rhombohedral Bi1 O6 Pb2 Sc1 (R$\bar{3}$) by TPSS -> cell volume V (hexagonal axes, 30 atoms) 431.3 Å³, volume per atom 14.38 Å³